DFT results

NSbZr3 in Cmcm by the bands' velocities (r²SCAN, with PBEsol's spin-orbit correction) -> r2SCAN plasma energy including any spin-orbit correction 2.74 eV
hafnium zirconium boride (HfZrB4) in P6/mmm, spin-orbit: if heavy by the bands' velocities (r²SCAN, with PBEsol's spin-orbit correction) -> r2SCAN plasma energy including any spin-orbit correction 4.52 eV